Simulation summary

r²SCAN gives ZrTiO4 (No. 13) a hole effective mass along the b axis of 1.7 m₀, a hole effective mass at 36 degrees from the crystallographic c direction of 1.9 m₀ and a m_h* (36° from a*) of 4.9 m₀.
r²SCAN gives a self-localized hole in Cu2CdSiSe3S (No. 8) (remark: no self-trapped carrier was found) a trapping energy E_trap of 0.00 eV.
r²SCAN gives the (10-11) surface of Sr3(BO3)P (No. 194) (half a layer of P termination above Sr) an E_surf of 1.0 J/m^2.
HSE gives Cu2CdGeTe2S2 (No. 42) a theoretical bandgap of 0.8 eV.
HSE predicts that Ti2Nb3CrN6 (No. 156) has a theoretical bandgap of 0.0 eV.
r2SCAN+rVV10 gives Pr7C3I10 (No. 2) a Pr 5d partial density of states at the Fermi level per eV per Pr atom of 0.52, a C 2p partial density of states at the Fermi level per eV per C atom of 0.008 and an I 5p partial density of states at the Fermi level per eV per I atom of 0.036.
r2SCAN + SOC gives electrons in the conduction band of NaY(PO4)F (No. 12) a maximum PF/τ at 300 K of 3.0 ×10¹⁰ W/(m K² s), a maximum PF/τ at 600 K of 8.5 ×10¹⁰ W/(m K² s) and a maximum PF/τ at 900 K of 14 ×10¹⁰ W/(m K² s).
r²SCAN gives Ni2AgSn (No. 38) a theoretical bandgap of 0.0 eV.
r²SCAN predicts that Cu8GeTeS5 (Pmn21) has a theoretical density of 5.73 g cm⁻³, a signed distance to the hull of all other phases (positive above) of 90 meV per atom and an E_coh of 3.66 eV/atom.
r²SCAN gives HfMnAl (No. 38) a ΔH_f of -0.4 eV/atom.
LAK gives Pd2PtSn (P4/mmm) (-3% biaxial strain in the (001) plane) a V/N of 17 Å³/atom.
r²SCAN gives the (110) surface of GdRu2Al10 (No. 63) (2 Al termination above Al and, on the other side, 3 Al termination above 2 Al) a surface energy averaged over both terminations of 1.59 J/m^2 and an average isotropic surface stress (positive = tensile) of 2.2 N/m.
r2SCAN shifted to the HSE06 gap predicts that Am(OH)2Cl (P21/m) has a static index of refraction (electronic only) of 1.85, an electronic part of the relative permittivity (ε_el) of 3.43, a RI at 589 nm of 1.89, a long-wavelength birefringence of 0.081, a birefringence (λ = 589 nm) of 0.114 and a constringence of 24.
r²SCAN gives LiY2Ti2O5S2 (No. 71) a luminous transmittance of a 10 nm thick film of 93 %, a hyperbolic spectral bandwidth Δ(ħω) of 0.50 eV and a mean interband ε″ (800–2500 nm) of 2.8.
r²SCAN predicts that spinel HgAl2S4 has an ε(0) of 13.
HSE06 + SOC predicts that the Al0.1875Ga0.8125As0.0625Sb0.9375/Al0.5625Ga0.4375Sb heterojunction (substrate: InAs(110)) has a conduction band offset (Al0.5625Ga0.4375Sb relative to Al0.1875Ga0.8125As0.0625Sb0.9375) of 0.281 eV, a valence band offset (Al0.1875Ga0.8125As0.0625Sb0.9375 relative to Al0.5625Ga0.4375Sb) of 0.103 eV, a theoretical energy gap of Al0.1875Ga0.8125As0.0625Sb0.9375 of 0.778 eV and a theoretical energy gap of Al0.5625Ga0.4375Sb of 1.162 eV.